Computed values

r²SCAN+rVV10 gives CoHo₆Te₂ (space group P-62m) a Co-site m_spin magnitude (incl. SOC, excl. 4f moments) of 0.76 μB and a total spin moment without the 4f contribution (with SOC) of 1.72 μB per formula unit.